Within r2SCAN meta-GGA, monoclinic SbO$_2$(OH) (P2$_1$/c) is found to have a shear modulus G of 34 GPa and an elastic modulus (E) of 86 GPa.

tetragonal MgSc$_4$Se$_5$ (I4/m) was studied in r2SCAN meta-GGA, where its shear modulus G equals 41.1 GPa, its elastic modulus (E) equals 106 GPa, its Poisson ratio (ν) equals 0.29, its crystal density equals 4.88 g/cm³, its bulk modulus under hydrostatic loading equals 82.7 GPa and its elastic anisotropy (universal index) equals 0.78.

Within r2SCAN+U+rVV10, orthorhombic CrF$_5$ (Pbcm) is found to have a shear modulus G of 11 GPa and an elastic modulus (E) of 27 GPa.

Within r2SCAN+rVV10, trigonal Li$_2$CeBr$_6$ (P-31m) is found to have a shear modulus G of 8.5 GPa, an elastic modulus (E) of 21.7 GPa, a Poisson ratio (ν) of 0.27, a crystal density of 4.14 g/cm³, a bulk modulus under hydrostatic loading of 15.3 GPa and an elastic anisotropy (universal index) of 1.2.

tetragonal NiIn$_3$ (P4$_2$/mnm) was studied in r2SCAN+rVV10, where its shear modulus G equals 24 GPa and its elastic modulus (E) equals 66 GPa.

trigonal BaSrIn$_2$Ge$_2$ (P-3m1) was studied in r2SCAN meta-GGA, where its shear modulus G equals 30.1 GPa, its elastic modulus (E) equals 72.5 GPa, its Poisson ratio (ν) equals 0.21, its crystal density equals 5.50 g/cm³, its bulk modulus under hydrostatic loading equals 39.8 GPa and its elastic anisotropy (universal index) equals 0.57.

Pt2InBi2 (P21/m) was studied in r2SCAN meta-GGA, where its shear modulus G equals 16.4 GPa, its elastic modulus (E) equals 45.7 GPa, its Poisson ratio (ν) equals 0.39, its crystal density equals 12.2 g/cm³, its bulk modulus under hydrostatic loading equals 67.6 GPa and its elastic anisotropy (universal index) equals 2.7.

tetragonal HfNi$_{12}$Al$_3$ (P4/mmm) was studied in r2SCAN meta-GGA, where its shear modulus G equals 99.9 GPa, its elastic modulus (E) equals 257 GPa, its Poisson ratio (ν) equals 0.29, its crystal density equals 8.80 g/cm³, its bulk modulus under hydrostatic loading equals 201 GPa and its elastic anisotropy (universal index) equals 0.93.

Within r2SCAN meta-GGA, orthorhombic LaIn$_4$ (Cmmm) is found to have a shear modulus G of 22 GPa and an elastic modulus (E) of 57 GPa.

Zn2Te3O8 (C2/c) was studied in r2SCAN meta-GGA, where its shear modulus G equals 20.8 GPa, its elastic modulus (E) equals 54.3 GPa, its Poisson ratio (ν) equals 0.31, its crystal density equals 5.54 g/cm³, its bulk modulus under hydrostatic loading equals 45.7 GPa and its elastic anisotropy (universal index) equals 1.6.

tetragonal Pd$_4$Zn$_3$Si (I4/mmm) was studied in r2SCAN meta-GGA, where its shear modulus G equals 30.9 GPa, its elastic modulus (E) equals 87.4 GPa, its Poisson ratio (ν) equals 0.41, its crystal density equals 9.74 g/cm³, its bulk modulus under hydrostatic loading equals 164 GPa and its elastic anisotropy (universal index) equals 10.

Within r2SCAN meta-GGA, tetragonal Rb2MgSiTe4 (I-42m) is found to have a shear modulus G of 11 GPa and an elastic modulus (E) of 27 GPa.

BaPd2Zn2 (Fddd) was studied in r2SCAN meta-GGA, where its shear modulus G equals 10.0 GPa, its elastic modulus (E) equals 28.0 GPa, its Poisson ratio (ν) equals 0.40, its crystal density equals 7.13 g/cm³ and its bulk modulus under hydrostatic loading equals 37.1 GPa.

rhombohedral Sr$_3$In(BO$_3$)$_3$ (R-3) was studied in r2SCAN meta-GGA, where its shear modulus G equals 46.6 GPa, its elastic modulus (E) equals 119 GPa, its Poisson ratio (ν) equals 0.28, its crystal density equals 4.67 g/cm³, its bulk modulus under hydrostatic loading equals 87.8 GPa and its elastic anisotropy (universal index) equals 0.41.

Within r2SCAN meta-GGA, monoclinic BaAlF$_5$ (P2$_1$/c) is found to have a shear modulus G of 24 GPa and an elastic modulus (E) of 61 GPa.

Ti2CrB2 (P4/mbm) was studied in r2SCAN meta-GGA, where its shear modulus G equals 180 GPa, its elastic modulus (E) equals 420 GPa, its Poisson ratio (ν) equals 0.16, its crystal density equals 5.23 g/cm³, its bulk modulus under hydrostatic loading equals 208 GPa and its elastic anisotropy (universal index) equals 0.09.

Within r2SCAN meta-GGA, orthorhombic Sc$_5$MgZn$_6$ (Immm) is found to have a shear modulus G of 47.1 GPa, an elastic modulus (E) of 118 GPa, a Poisson ratio (ν) of 0.25, a crystal density of 4.87 g/cm³, a bulk modulus under hydrostatic loading of 78.0 GPa and an elastic anisotropy (universal index) of 1.4.

Within r2SCAN meta-GGA, orthorhombic BaPt$_2$B (Ima2) is found to have a shear modulus G of 27.5 GPa, an elastic modulus (E) of 75.1 GPa, a Poisson ratio (ν) of 0.37, a crystal density of 10.6 g/cm³, a bulk modulus under hydrostatic loading of 90.8 GPa and an elastic anisotropy (universal index) of 1.1.

Within r2SCAN+U, orthorhombic CoMnAlO$_4$ (Imma) is found to have a shear modulus G of 73 GPa and an elastic modulus (E) of 194 GPa.

sulvanite-type Cu$_3$VTe$_4$ was studied in r2SCAN+rVV10, where its shear modulus G equals 22 GPa and its elastic modulus (E) equals 56 GPa.

Within r2SCAN meta-GGA, tetragonal Y$_2$Rh$_2$Au (P4/mbm) is found to have a shear modulus G of 31.8 GPa, an elastic modulus (E) of 87.5 GPa, a Poisson ratio (ν) of 0.38, a crystal density of 9.61 g/cm³, a bulk modulus under hydrostatic loading of 117 GPa and an elastic anisotropy (universal index) of 0.27.

orthorhombic Na$_2$S$_5$ (Pnma) was studied in r2SCAN meta-GGA, where its shear modulus G equals 10.7 GPa, its elastic modulus (E) equals 27.2 GPa, its Poisson ratio (ν) equals 0.27, its crystal density equals 2.11 g/cm³, its bulk modulus under hydrostatic loading equals 19.7 GPa and its elastic anisotropy (universal index) equals 0.26. As measured, it has a density of 2.08 g/cm³.

Co2TeBr2 (I-4m2) was studied in r2SCAN+rVV10, where its shear modulus G equals 12 GPa and its elastic modulus (E) equals 31 GPa.

rhombohedral Sr$_7$CaPt$_2$O$_{12}$ (R32) was studied in r2SCAN meta-GGA, where its shear modulus G equals 58.9 GPa, its elastic modulus (E) equals 150 GPa, its Poisson ratio (ν) equals 0.27, its crystal density equals 6.39 g/cm³, its bulk modulus under hydrostatic loading equals 108 GPa and its elastic anisotropy (universal index) equals 0.21.

rhombohedral CaIrF$_6$ (R-3) was studied in r2SCAN meta-GGA, where its shear modulus G equals 12.3 GPa, its elastic modulus (E) equals 28.9 GPa, its Poisson ratio (ν) equals 0.17, its crystal density equals 4.81 g/cm³, its bulk modulus under hydrostatic loading equals 11.7 GPa and its elastic anisotropy (universal index) equals 7.6.

tetragonal SrO$_2$ (I4/mmm) was studied in r2SCAN meta-GGA, where its shear modulus G equals 48.8 GPa, its elastic modulus (E) equals 123 GPa, its Poisson ratio (ν) equals 0.26, its crystal density equals 4.76 g/cm³, its bulk modulus under hydrostatic loading equals 85.0 GPa and its elastic anisotropy (universal index) equals 0.41. Measurements on it find a density of 4.78 g/cm³.

orthorhombic CrRu$_3$Al$_2$ (Cmmm) was studied in r2SCAN meta-GGA, where its shear modulus G equals 128 GPa, its elastic modulus (E) equals 323 GPa, its Poisson ratio (ν) equals 0.26, its crystal density equals 8.64 g/cm³, its bulk modulus under hydrostatic loading equals 229 GPa and its elastic anisotropy (universal index) equals 0.05.

tetragonal Sc$_3$MgZn$_2$ (P4/mmm) was studied in r2SCAN meta-GGA, where its shear modulus G equals 38.4 GPa, its elastic modulus (E) equals 96.5 GPa, its Poisson ratio (ν) equals 0.26, its crystal density equals 4.00 g/cm³, its bulk modulus under hydrostatic loading equals 65.7 GPa and its elastic anisotropy (universal index) equals 2.8.

Within r2SCAN meta-GGA, monoclinic Na$_2$TiO$_3$ (C2/c) is found to have a shear modulus G of 35.9 GPa, an elastic modulus (E) of 93.2 GPa, a Poisson ratio (ν) of 0.30, a crystal density of 2.96 g/cm³, a bulk modulus under hydrostatic loading of 75.3 GPa and an elastic anisotropy (universal index) of 2.1. In the lab, Na2TiO3 (phase not stated) shows a density of 3.19 g/cm³.

Within r2SCAN meta-GGA, monoclinic TiMn$_2$Pd$_8$ (C2/m) is found to have a shear modulus G of 61.6 GPa, an elastic modulus (E) of 165 GPa, a Poisson ratio (ν) of 0.34, a crystal density of 10.2 g/cm³, a bulk modulus under hydrostatic loading of 167 GPa and an elastic anisotropy (universal index) of 1.1.

tetragonal Pt$_2$CuIn (I4/mmm) was studied in r2SCAN meta-GGA, where its shear modulus G equals 60.4 GPa and its elastic modulus (E) equals 164 GPa.

Within r2SCAN+U, monoclinic MgCrP$_2$O$_7$ (C2) is found to have a shear modulus G of 64 GPa and an elastic modulus (E) of 163 GPa.